DFT results

AgGa2Al in #160 / DFT-r2SCAN / unscreened Drude plasma energy 9.06 eV / smallest eigenvalue of the unscreened plasma frequency tensor 8.03 eV / lowest bulk plasmon energy 13.10 eV / Q_LSP (−ε′/ε″) at 633 nm 1.5 / total solar absorptance of an opaque surface 15 % / T_vis of a 10 nm film 11 %
Ba2Ir2Ga2B in #12 / DFT-r2SCAN / unscreened Drude plasma energy 2.92 eV / smallest eigenvalue of the unscreened plasma frequency tensor 2.61 eV / lowest bulk plasmon energy 11.79 eV / total solar absorptance of an opaque surface 57 % / T_vis of a 10 nm film 36 % / spectral width of the indefinite-permittivity range 0.00 eV
Ba2Au6ZnGa in #166 / DFT-r2SCAN / unscreened Drude plasma energy 3.99 eV / smallest eigenvalue of the unscreened plasma frequency tensor 3.40 eV / lowest bulk plasmon energy 9.18 eV / Q_LSP (−ε′/ε″) at 633 nm 0.42 / total solar absorptance of an opaque surface 39 % / T_vis of a 10 nm film 30 %
Pd4AgAl in #123 / DFT-r2SCAN / unscreened Drude plasma energy 6.39 eV / smallest eigenvalue of the unscreened plasma frequency tensor 6.08 eV / Q_LSP (−ε′/ε″) at 633 nm 0.38 / total solar absorptance of an opaque surface 34 % / T_vis of a 10 nm film 31 % / spectral width of the indefinite-permittivity range 0.00 eV
LaPd2Bi in #59 / DFT-r2SCAN / unscreened Drude plasma energy 2.93 eV / smallest eigenvalue of the unscreened plasma frequency tensor 1.98 eV / lowest bulk plasmon energy 11.62 eV / Q_LSP (−ε′/ε″) at 633 nm 0.07 / total solar absorptance of an opaque surface 49 % / T_vis of a 10 nm film 37 %
ZrRu2IrB in #123 / DFT-r2SCAN / unscreened Drude plasma energy 4.09 eV / smallest eigenvalue of the unscreened plasma frequency tensor 3.67 eV / lowest bulk plasmon energy 13.92 eV / total solar absorptance of an opaque surface 51 % / T_vis of a 10 nm film 23 % / spectral width of the indefinite-permittivity range 0.00 eV
CaPtIn2 in #63 / DFT-r2SCAN / unscreened Drude plasma energy 4.91 eV / smallest eigenvalue of the unscreened plasma frequency tensor 3.92 eV / lowest bulk plasmon energy 12.05 eV / Q_LSP (−ε′/ε″) at 633 nm 0.17 / total solar absorptance of an opaque surface 41 % / T_vis of a 10 nm film 29 %
Hf3Ru2Zn in #123 / DFT-r2SCAN / unscreened Drude plasma energy 2.34 eV / smallest eigenvalue of the unscreened plasma frequency tensor 2.24 eV / lowest bulk plasmon energy 15.58 eV / total solar absorptance of an opaque surface 45 % / T_vis of a 10 nm film 20 % / spectral width of the indefinite-permittivity range 0.00 eV